Calculated properties

[PET-MAD-S 1.6 (machine-learned potential)] tetragonal Li2CdSiS4 (space group I-42m, No. 121): bulk modulus B = 45 GPa
[rSCAN] tetragonal W4Ru5Al (space group P4/mmm, No. 123): calculated electronic band gap = 0.00 eV
[r2SCAN+rVV10] orthorhombic K2ZnS2 (space group Ibam, No. 72): formation energy = -1.27 eV per atom
[r2SCAN] La8IrPt2C (space group P2/m): Re εr at 633 nm wavelength = -0.66, imaginary part of the relative permittivity at 633 nm = 14
[r2SCAN] hexagonal hafnium metal (space group P6_3/mmc, No. 194): bulk modulus B = 106 GPa [observed: Hf (hexagonal, P63/mmc): bulk modulus 110 GPa]
[r2SCAN+rVV10 with HSE06 band edges] orthorhombic BaZnSnS4 (space group Fdd2, No. 43), Zn(Sn) defect, site 16b at 0.07 0.38 0.29, in the growth that favours it most (remark: further charges may be stable): ΔHf (EF = E_VBM + Eg/2) = 1.50 eV
[r2SCAN+rVV10] orthorhombic Ba6PSe4 (space group Cmcm, No. 63): average volume per atom = 37.3 Å3/atom
[rVV10] trigonal HfZr2Se6 (space group P-31m, No. 162): formation energy = -1.30 eV per atom
[r2SCAN+rVV10] tetragonal Ca2La2Sb2N (space group I4/mmm, No. 139): Bader volume averaged over Ca sites = 13.2 Å3, Bader volume averaged over La sites = 25.4 Å3, Bader volume averaged over Sb sites = 46.9 Å3, Bader volume averaged over N sites = 17.1 Å3
[r2SCAN] hexagonal SrPt3Ge2 (space group P6_3/mmc, No. 194): ρλ along the worst axis = 106 ×10⁻¹⁶ Ω m²
[r2SCAN] HfMo5 (space group Cmmm): reflectivity for light of wavelength 450 nm = 57 %, reflectivity for light of wavelength 550 nm = 60 %, reflectivity for light of wavelength 633 nm = 60 %, reflectivity for light of wavelength 650 nm = 61 %
[r2SCAN] potarite (PdHg): imaginary dielectric function ε2 (interband only) at 0.5 eV = 21, imaginary dielectric function ε2 (interband only) at 0.75 eV = 16, imaginary dielectric function ε2 (interband only) at 1 eV = 15, imaginary dielectric function ε2 (interband only) at 1.25 eV = 14, imaginary dielectric function ε2 (interband only) at 1.5 eV = 11, imaginary dielectric function ε2 (interband only) at 2 eV = 12
[r2SCAN] orthorhombic Ti6NiRh5 (space group Immm, No. 71): net magnetization = 0.00 μ_B/atom
[r2SCAN + spin-orbit coupling] TiP2O6F2 (space group P-3m1): spin-orbit-induced spin splitting in the valence band = 0.00 meV, k-linear spin-splitting coefficient of the valence band = 0.00 eV Å, conduction-band spin splitting = 0.00 meV, conduction-band spin-splitting coefficient α = 0.00 eV Å
[PBEsol] SrCu2O2 (space group I41/amd), +2% uniaxial strain along [001]: lowest zone-centre optic mode frequency (negative when imaginary) = 51.77 cm^-1, average lattice thermal conductivity at room temperature = 2.671 W/m·K, in-plane (⊥ c) lattice thermal conductivity at room temperature = 2.636 W/m·K, c-axis phonon thermal conductivity κph at room temperature = 2.741 W/m·K, directionally averaged lattice thermal conductivity at room temperature without isotope scattering = 2.680 W/m·K
[r2SCAN] Ti3BiTe (space group P21/m): color coordinate difference a* − b* = -0.8
[r2SCAN] YMgPd2Ga2 (space group P-3m1): Vzz at the Pd nucleus = 5.80 ×10²¹ V/m², asymmetry parameter η of the Pd EFG tensor = 0.00, magnitude of e²qQ/h at the Pd site = 92.5 MHz, highest ν_NQR(Pd) = 27.8 MHz, Vzz at the Ga nucleus = 8.40 ×10²¹ V/m², asymmetry parameter η of the Ga EFG tensor = 0.00
[r2SCAN] Eu-123 (Ba2EuCu3O7): formation energy = -1.93 eV per atom
[r2SCAN+rVV10 and r2SCAN] IO2 (space group P21/c): average energy of the polar longitudinal-optic modes = 43 meV
[r2SCAN] orthorhombic HfZrGe2O8 (space group Cmmm, No. 65): formation energy = -2.68 eV per atom
[r2SCAN + spin-orbit coupling] BaAgCuF6 (space group C2): magnetic polarization J (spin only) = 0.16 T
[r2SCAN] orthorhombic TlBa2Ca3Cu4O11 (space group Pmm2, No. 25): formation energy = -1.90 eV per atom
[r2SCAN with HSE06 band edges] Sr3WO6 (space group R-3), Nd on Sr's site, in the growth that favours it most (remark: further charges may be stable): ΔEf(q = +1) with the Fermi energy at the VBM = -3.22 eV, ΔEf(q = 0) with the Fermi energy at the VBM = 0.53 eV
[r2SCAN] tetragonal NiRhPt (space group I4mm, No. 107): Bader volume averaged over Ni sites = 10.2 Å3, Bader volume averaged over Rh sites = 14.1 Å3, Bader volume averaged over Pt sites = 16.1 Å3